[r²SCAN] 9R-zinc sulfide: formation enthalpy = -0.98 eV per atom; vs measured: ZnS (zinc blende, F-43m): formation enthalpy -49.2 kcal/mol (298 K)